Within r2SCAN+rVV10, C10H12F6FeN4O6S2 in P-1 is found to have a 2p orbital population per N atom (occupied states) of 3.6, a N 2p-band center vs. VBM (occupied states) of -5.49 eV, a 1s orbital population per H atom (occupied states) of 0.6, a H 1s-band center vs. VBM (occupied states) of -7.05 eV, a 3p orbital population per S atom (occupied states) of 1.2 and a S 3p-band center vs. VBM (occupied states) of -7.96 eV.
Within r2SCAN meta-GGA, orthorhombic SrPtO3 in Cmcm, orthorhombic is found to have an rms vibrational amplitude of O in the a direction at 298 K of 0.072 angstrom, an RMS atomic displacement (O, b axis, 298 K) of 0.070 angstrom and a root mean square atomic displacement (O, ∥ c, 298 K) of 0.072 angstrom.
Within HSE06 hybrid DFT, tetragonal Cs3CuF7 in P4/mbm, tetragonal is found to have a theoretical smallest direct band-gap energy Eg,dir of 0.45 eV.
Within PET-OMat-S (machine-learned potential), V4GeSiN2 in P-6m2 (remark: without LO-TO splitting) is found to have a highest optical phonon frequency at Γ of 574 cm-1.
Within HSE06 hybrid DFT, La on Hf's site next to interstitial H in monoclinic HfO2 in P21/c is found to have a pairing energy for EF = Ev + Eg/2 (> 0 is attractive) of 0.43 eV, a pairing energy for n-type limit, EF = Ec (> 0 is attractive) of 0.17 eV and a pairing energy for neutral pair from neutral constituents (> 0 is attractive) of 5.13 eV.
orthorhombic Ca2ZnO3 in Pnma, orthorhombic was studied in DFT (PBEsol) (remark: without LO-TO splitting), where its highest optical phonon frequency at Γ equals 563 cm-1.
Within HSE06+SOC, holes in Sc2GeTe4 in C2/m is found to have a Seebeck coefficient α for a doping density of 1e+18/cm³ at 600 K of 540 uV/K, a Seebeck coefficient α for a doping density of 1e+19/cm³ at 600 K of 364 uV/K, a Seebeck coefficient α for a doping density of 1e+20/cm³ at 600 K of 187 uV/K and a Seebeck coefficient α for a doping density of 1e+21/cm³ at 600 K of 74 uV/K.
orthorhombic Ba2La4CuPtO10 in Cmmm, orthorhombic was studied in r2SCAN meta-GGA, where its atomic volume equals 15.5 Å³/atom.
Within DFT-LDA, orthorhombic Re5Fe3 in Cmmm, orthorhombic is found to have an elastic Debye temperature θD of 445.8 K.
Within r2SCAN+rVV10, monoclinic RbKBeI4 in P21/m, monoclinic is found to have an electron band mass of 0.41 m_0.
CsSn3Br7 in C2/m was studied in r2SCAN+rVV10, where its distance between the nearest tin and bromine atoms equals 2.95 angstrom and its distance between the nearest cesium and bromine atoms equals 3.51 angstrom.
trigonal SiPF in P3m1, trigonal was studied in r2SCAN+rVV10, where its mh* (ab plane) equals 0.91 m_0 and its mh* (∥ c) equals 3.2 m_0.
Within PBE0, hexagonal ScSeH in P-6m2, hexagonal (lattice fixed to that of ScSH) is found to have a theoretical bandgap energy of 1.98 eV.
Na2Sr3PbO6 in C2/m was studied in HSE06 hybrid DFT, where its theoretical smallest direct band-gap energy Eg,dir equals 2.99 eV, its theoretical band gap with SOC equals 2.88 eV and its theoretical lowest direct bandgap including spin-orbit interaction equals 3.01 eV.
Within r2SCAN+SOC, monoclinic Tl4O3 in P21/m, monoclinic (remark: The undoped crystal's own electrons and holes change the coefficient by 10 μV/K or more up to 10¹⁸ per cm³ at 900 K, and the second set's often at heavier doping and lower temperature too. Those values hang on the gap, and on giving electrons and holes the same relaxation time. r2SCAN usually makes a gap too narrow. HSE06 gives these bands a gap of 1.19 eV) is found to have an intrinsic Seebeck coefficient at 600 K of -440 uV/K and an intrinsic Seebeck coefficient at 900 K of -356 uV/K.
tetragonal Ho5Co2Bi in I4/mcm, tetragonal was studied in r2SCAN meta-GGA, where its K0 equals 57 GPa.